Task: estimate the r²SCAN+SOC result for Ca2Au2Mg3ZnGa2 (C2) (remark: doubtful: the cell and its end members may not have kept one structure).
Answer: mixing enthalpy with respect to I4mm CaAuZn2Ga and I4mm CaAuMg2Ga -8.003 meV per atom